Within r²SCAN+U, Mn4CrF10 (space group No. 166) is found to have a Curie Weiss temperature of -28 K.

L12 ZrRh3 (space group Pm-3m) was studied in LAK, where its formation energy equals -0.71 eV/atom.

BaCu2SnSe4 (space group I222) was studied in r²SCAN+rVV10, where its nearest neighbours (Cu–Se) equals 2.30 Å, its nearest neighbours (Sn–Se) equals 2.55 Å and its nearest neighbours (Ba–Se) equals 3.38 Å.

Ba5AgAu4 (space group No. 123) was studied in DFT-r2SCAN, where its states at Fermi level with spin-orbit coupling equals 0.77 per eV per atom.

YRhC (space group No. 131) was studied in DFT-r2SCAN, where its formation energy equals -0.58 eV/atom.

Within DFT-r2SCAN, GaInS2 (space group No. 166) is found to have a shear modulus (Hill average) of 21.90 GPa, a Young's modulus (Hill average) of 58.49 GPa, an elastic constant C11 of 99.15 GPa, an elastic constant C12 of 45.70 GPa, an elastic constant C13 of 36.15 GPa and an elastic constant C33 of 99.70 GPa.

Ag2CdSiO4 (space group No. 7) was studied in DFT-HSE06, where its theoretical least direct gap equals 1.87 eV and its theoretical band gap with spin-orbit coupling equals 1.75 eV.

Y3Ir2Si (space group Pnma) was studied in DFT-r2SCAN, where its field gradient Vzz (Si) equals 2.73 ×10²¹ V/m².